At the r2SCAN+rVV10 level, C16H10AgClN4O6 (P-1) shows an elastic constant (C44) of 7.7 GPa, an elastic constant (C55) of 8.0 GPa, an elastic constant (C66) of 14.6 GPa, an elastic constant (C14) of -5.0 GPa, an elastic constant (C15) of 5.0 GPa and an elastic constant (C16) of -8.9 GPa. According to HSE06 + SOC, positive charge carriers (holes) in monoclinic PtGeSe₄ (C2/m, monoclinic) has a highest power factor over relaxation time (300 K) of 5.0 ×10¹⁰ W/(m K² s), a highest power factor over relaxation time (600 K) of 13 ×10¹⁰ W/(m K² s) and a highest power factor over relaxation time (900 K) of 23 ×10¹⁰ W/(m K² s).